{"compound": "Mg2ScMoO6", "space_group": "P1", "method": "r2SCAN+U", "elastic modulus c11 [GPa]": 300, "elastic modulus c12 [GPa]": 131, "elastic modulus c13 [GPa]": 103, "elastic modulus c22 [GPa]": 283, "elastic modulus c23 [GPa]": 107, "elastic modulus c33 [GPa]": 267}
{"compound": "CaTiPt2Al", "space_group": "I-4m2", "method": "r2SCAN", "elastic modulus c11 [GPa]": 135, "elastic modulus c12 [GPa]": 101, "elastic modulus c13 [GPa]": 102, "elastic modulus c33 [GPa]": 188, "elastic modulus c44 [GPa]": 35.0, "elastic modulus c66 [GPa]": 51.5}
{"compound": "Ca2SnGe", "space_group": "P21/m", "method": "r2SCAN", "elastic modulus c46 [GPa]": 4.4}
{"compound": "ScMgAl2", "space_group": "P4/mmm", "method": "r2SCAN", "elastic modulus c11 [GPa]": 150, "elastic modulus c12 [GPa]": 26.3, "elastic modulus c13 [GPa]": 44.9, "elastic modulus c33 [GPa]": 148, "elastic modulus c44 [GPa]": 75.7, "elastic modulus c66 [GPa]": 72.6}
{"compound": "AgTeOF3", "space_group": "P42/n", "method": "r2SCAN", "elastic modulus c16 [GPa]": -2.3}
{"compound": "In3Pd2Sr2", "space_group": "C2/m", "method": "r2SCAN", "elastic modulus c11 [GPa]": 70.8, "elastic modulus c12 [GPa]": 40.3, "elastic modulus c13 [GPa]": 30.4, "elastic modulus c22 [GPa]": 96.9, "elastic modulus c23 [GPa]": 56.3, "elastic modulus c33 [GPa]": 98.4}
{"compound": "Ir2SrB2", "space_group": "Fddd", "method": "r2SCAN", "elastic modulus c11 [GPa]": 221, "elastic modulus c12 [GPa]": 138, "elastic modulus c13 [GPa]": 161, "elastic modulus c22 [GPa]": 314, "elastic modulus c23 [GPa]": 108, "elastic modulus c33 [GPa]": 257}
{"compound": "RhCaGe", "space_group": "P4/nmm", "method": "r2SCAN", "elastic modulus c11 [GPa]": 157, "elastic modulus c12 [GPa]": 56.9, "elastic modulus c13 [GPa]": 46.3, "elastic modulus c33 [GPa]": 89.0, "elastic modulus c44 [GPa]": 40.1, "elastic modulus c66 [GPa]": 84.2}
{"compound": "NbSi", "space_group": "Pnma", "method": "r2SCAN", "elastic modulus c11 [GPa]": 284, "elastic modulus c12 [GPa]": 153, "elastic modulus c13 [GPa]": 127, "elastic modulus c22 [GPa]": 278, "elastic modulus c23 [GPa]": 141, "elastic modulus c33 [GPa]": 384}
{"compound": "Ni3As2", "space_group": "Ibam", "method": "r2SCAN", "elastic modulus c11 [GPa]": 242, "elastic modulus c12 [GPa]": 104, "elastic modulus c13 [GPa]": 85.0, "elastic modulus c22 [GPa]": 233, "elastic modulus c23 [GPa]": 96.8, "elastic modulus c33 [GPa]": 268}
{"compound": "(H3O)Al(H5O2)F5·2H2O", "space_group": "Pc", "method": "r2SCAN+rVV10", "elastic modulus c44 [GPa]": 13.5, "elastic modulus c55 [GPa]": 10.7, "elastic modulus c66 [GPa]": 16.7, "elastic modulus c15 [GPa]": 9.9, "elastic modulus c25 [GPa]": -3.1, "elastic modulus c35 [GPa]": -13.2}
{"compound": "Co2BaF6", "space_group": "P-31m", "method": "r2SCAN+U", "elastic modulus c11 [GPa]": 98.4, "elastic modulus c12 [GPa]": 60.3, "elastic modulus c13 [GPa]": 56.0, "elastic modulus c33 [GPa]": 83.6, "elastic modulus c44 [GPa]": 32.4, "elastic modulus c15 [GPa]": 11.9}
{"compound": "CuPdIrS4", "space_group": "Imma", "method": "r2SCAN", "elastic modulus c11 [GPa]": 168, "elastic modulus c12 [GPa]": 77.0, "elastic modulus c13 [GPa]": 86.4, "elastic modulus c22 [GPa]": 191, "elastic modulus c23 [GPa]": 84.9, "elastic modulus c33 [GPa]": 169}
{"compound": "MgPd8Te2", "space_group": "C2/m", "method": "r2SCAN", "elastic modulus c44 [GPa]": 52.3, "elastic modulus c55 [GPa]": 20.2, "elastic modulus c66 [GPa]": 38.6, "elastic modulus c15 [GPa]": -1.7, "elastic modulus c25 [GPa]": 2.0, "elastic modulus c35 [GPa]": 14.9}
{"compound": "IrMnCaSi2", "space_group": "I-4m2", "method": "r2SCAN", "elastic modulus c11 [GPa]": 222, "elastic modulus c12 [GPa]": 76.3, "elastic modulus c13 [GPa]": 78.0, "elastic modulus c33 [GPa]": 211, "elastic modulus c44 [GPa]": 87.3, "elastic modulus c66 [GPa]": 93.4}
{"compound": "Al24MnCr", "space_group": "C2/m", "method": "r2SCAN", "elastic modulus c11 [GPa]": 174, "elastic modulus c12 [GPa]": 40.3, "elastic modulus c13 [GPa]": 30.1, "elastic modulus c22 [GPa]": 164, "elastic modulus c23 [GPa]": 40.7, "elastic modulus c33 [GPa]": 174}
{"compound": "GeP4", "space_group": "P21/c", "method": "r2SCAN", "elastic modulus c11 [GPa]": 57.7, "elastic modulus c12 [GPa]": 29.3, "elastic modulus c13 [GPa]": 40.1, "elastic modulus c22 [GPa]": 49.4, "elastic modulus c23 [GPa]": 34.4, "elastic modulus c33 [GPa]": 93.5}
{"compound": "C10H4O2S2", "space_group": "P21/c", "method": "r2SCAN+rVV10", "elastic modulus c11 [GPa]": 25.5, "elastic modulus c12 [GPa]": 17.0, "elastic modulus c13 [GPa]": 10.8, "elastic modulus c22 [GPa]": 22.0, "elastic modulus c23 [GPa]": 10.6, "elastic modulus c33 [GPa]": 25.7}
{"compound": "C18H14F4I2N2S2", "space_group": "P-1", "method": "r2SCAN+rVV10", "elastic modulus c44 [GPa]": 10.3, "elastic modulus c55 [GPa]": 4.1, "elastic modulus c66 [GPa]": 2.0, "elastic modulus c14 [GPa]": -1.0, "elastic modulus c15 [GPa]": -0.7, "elastic modulus c16 [GPa]": -0.8}
{"compound": "HfTi4N", "space_group": "C2/c", "method": "r2SCAN", "elastic modulus c46 [GPa]": -2.5}
{"compound": "ordered CoGa0.2Al0.8", "space_group": "P4/mmm", "method": "r2SCAN", "elastic modulus c11 [GPa]": 299, "elastic modulus c12 [GPa]": 112, "elastic modulus c13 [GPa]": 108, "elastic modulus c33 [GPa]": 336, "elastic modulus c44 [GPa]": 152, "elastic modulus c66 [GPa]": 153}
{"compound": "SrMg2Ag", "space_group": "Cmcm", "method": "r2SCAN", "elastic modulus c11 [GPa]": 51.1, "elastic modulus c12 [GPa]": 25.0, "elastic modulus c13 [GPa]": 30.6, "elastic modulus c22 [GPa]": 42.3, "elastic modulus c23 [GPa]": 17.9, "elastic modulus c33 [GPa]": 59.4}
{"compound": "C8H13N3O5", "space_group": "P21", "method": "r2SCAN+rVV10", "elastic modulus c44 [GPa]": 14.2, "elastic modulus c55 [GPa]": 4.6, "elastic modulus c66 [GPa]": 7.0, "elastic modulus c15 [GPa]": 3.9, "elastic modulus c25 [GPa]": 3.3, "elastic modulus c35 [GPa]": -1.8}
{"compound": "ScAgSrS3", "space_group": "P21/m", "method": "r2SCAN", "elastic modulus c46 [GPa]": 2.5}